Simulation summary

According to r2SCAN+rVV10, cubic AlSb(100)/cubic KCl(100) has a separation work of 0.356 J m-2, a shortest interfacial contact distance of 2.43 Å and a potential step due to the interface dipole of 2.12 eV.